Simulation summary

We ran LDA on Hf2SnS5Te [P3m1] (+4.5% biaxial strain in the (0001) plane) and found that its density of states within about 0.2 eV of the Fermi energy is 0.086 states/eV per atom.
When Ge4 Sm2 Zr3 [P21/c, No. 14] is calculated with r2SCAN, the G-modulus is 68 GPa and the Young's modulus (Y) is 168 GPa.